According to DFT (r2SCAN), Ga9Ir3Y2 in Cmcm, no. 63 has an average Y Bader charge of 1.65 e, an average Ir Bader charge of -1.54 e and an average Ga Bader charge of 0.15 e.